First-principles data

- monoclinic HfO2 (P21/c), Ba on Hf's site next to interstitial H: PBE0 (remark: the host may rearrange around Ba_Hf–H_i(+1); the host may rearrange around Ba_Hf(0)) pairing energy for (Ba(Hf)–Hᵢ) (q = +1) from Ba(Hf) (q = 0) + Hᵢ (q = +1) (isolated defects minus complex) 0.46 eV
- monoclinic Ga₂O₃, C-on-O substitution adjacent to a S-on-O substitution: HSE06 (remark: C_O–S_O(+6) may not be converged; the host may rearrange around C_O–S_O(+6)) pairing energy for (C(O)–S(O)) (q = +6) from C(O) (q = +4) + S(O) (q = +2) (isolated defects minus complex) -1.04 eV